Within AM05, InAl3P3As (Amm2) is found to have a unit-cell volume of 360.9 Å³ and a number of atoms in the cell of 16. Within DFT (PBE), PrNi9In2 (No. 127) is found to have a unit-cell volume (24 atoms) of 334.1 Å³. Within r2SCAN+U, KFe4Nb3O12 (No. 1) is found to have a unit-cell volume (Z = 1) of 258.0 Å³. Pt6LiPd3 (No. 6) was studied in DFT (PBEsol), where its unit-cell volume (10 atoms) equals 145.3 Å³ and its volume per atom equals 14.53 Å³. BaCuHgF6 (No. 5) was studied in r2SCAN meta-GGA, where its unit-cell volume (18 atoms) equals 303.1 Å³ and its volume per atom equals 16.84 Å³. Within PET-OMat-S (machine-learned potential), WPN (No. 156) is found to have a unit-cell volume (3 atoms) of 37.50 Å³ and a volume per atom of 12.50 Å³. Mg2ZnBN3 (No. 194) was studied in DFT (PBEsol), where its unit-cell volume (Z = 2) equals 169.0 Å³. Cu2MnAl Heusler alloy was studied in PBE+D3, where its unit-cell volume equals 199.5 Å³ and its number of formula units Z equals 4.